Computed values

PBEsol gives MgSc2Pd3 in P4/mmm a volume of 16.9 Å³ per atom.

r2SCAN predicts that Zr2N2Se in P63/mmc has a volume of 15.3 Å³ per atom.